{"compound": "B1 NaF", "method": "PBE+D3", "electron effective mass m* [m_e]": 0.56}
{"compound": "magnesium mercury sulfide (MgHgS2)", "space_group": "P-4m2, tetragonal", "system": "+2% (001) biaxial strain, out-of-plane dimension fixed", "method": "PBE", "electron effective mass m* [m_e]": 0.14}
{"compound": "ZrSi5C6", "space_group": "P3m1", "method": "PBEsol", "electron effective mass m* [m_e]": 0.30}
{"compound": "mercury zinc telluride (HgZnTe2)", "space_group": "P3m1, trigonal", "method": "rSCAN", "electron effective mass m* [m_e]": 0.05}
{"compound": "InAlMgO4", "space_group": "R3m", "method": "PBEsol", "electron effective mass m* [m_e]": 0.30}
{"compound": "potassium lutetium sulfide (KLuS2)", "space_group": "R-3m, rhombohedral", "method": "PBE", "electron effective mass m* [m_e]": 0.54}
{"compound": "zirconium titanium bromide (Zr2TiBr6)", "space_group": "Cm, monoclinic", "method": "r2SCAN", "electron effective mass m* [m_e]": 0.99}
{"compound": "silver copper niobium selenide (AgCu2NbSe4)", "space_group": "P-42m, tetragonal", "method": "r2SCAN", "electron effective mass m* [m_e]": 1.18}
{"compound": "matlockite-type PbFI", "method": "rev-vdW-DF2", "electron effective mass m* [m_e]": 0.38}
{"compound": "BaMg2Bi2", "space_group": "P-3m1", "method": "GLLB-SC", "remark": "doubtful", "electron effective mass m* [m_e]": 0.32}
{"compound": "tetragonal CsHF2", "method": "SCAN", "electron effective mass m* [m_e]": 0.51}
{"compound": "lithium silver chloride (Li3AgCl4)", "space_group": "Pm-3m, cubic", "method": "PBE", "electron effective mass m* [m_e]": 0.34}
{"compound": "rock-salt SrSe", "space_group": "Fm-3m", "system": "+1.5% uniaxial strain along [001], other dimensions held", "method": "PBE", "remark": "doubtful", "electron effective mass m* [m_e]": 0.37}
{"compound": "GaInBP3", "space_group": "P3m1", "method": "PBE", "remark": "doubtful: the gap is so narrow that the bands may be inverted", "electron effective mass m* [m_e]": 0.14}
{"compound": "sodium niobium sulfide (NaNbS2)", "space_group": "P63/mmc, hexagonal", "method": "r2SCAN", "electron effective mass m* [m_e]": 0.56}
{"compound": "BaGa2Ge2O8", "space_group": "C2/c, monoclinic", "method": "r2SCAN", "electron effective mass m* [m_e]": 0.42}
{"compound": "beryllium zinc sulfide (BeZnS2)", "space_group": "P3m1, trigonal", "system": "ε = +3% along [0001], all other strain components zero", "method": "PBEsol", "remark": "doubtful", "electron effective mass m* [m_e]": 0.24}
{"compound": "scandium aluminum gallium nitride (ScAlGaN3)", "space_group": "P3m1, trigonal", "method": "PBE", "electron effective mass m* [m_e]": 0.47}
{"compound": "zincblende BP", "space_group": "F-43m, cubic", "system": "(111) biaxial strain, ε = -1.5%", "method": "PBEsol", "electron effective mass m* [m_e]": 0.32, "experimental value": "unstrained BP (zincblende, F-43m): electron mass 0.67 m_e (300 K)"}
{"compound": "rhombohedral NaN3", "system": "uniaxial strain ∥ [11-20]: +3%", "method": "PBEsol", "remark": "doubtful: the cells may differ in a second way, such as a distortion that only some of them made, so their differences needn't come from the stated change", "electron effective mass m* [m_e]": 1.05}
{"compound": "InBPSb", "space_group": "R3m", "system": "+1.5% biaxial strain in the (0001) plane", "method": "LDA+SOC", "remark": "doubtful", "electron effective mass m* [m_e]": 0.22}
{"compound": "cesium titanium tin chloride (Cs4TiSnCl12)", "space_group": "P4/mmm, tetragonal", "system": "at a pressure of 0.5 GPa", "method": "LDA", "electron effective mass m* [m_e]": 2.42}
{"compound": "strontium silver phosphide (SrAgP)", "space_group": "P63/mmc, hexagonal", "method": "r2SCAN+rVV10", "electron effective mass m* [m_e]": 0.55}
{"compound": "GaAlP2", "space_group": "P-4m2", "system": "+2% biaxial strain in the (001) plane, other dimensions held", "method": "WC", "remark": "doubtful", "electron effective mass m* [m_e]": 0.26}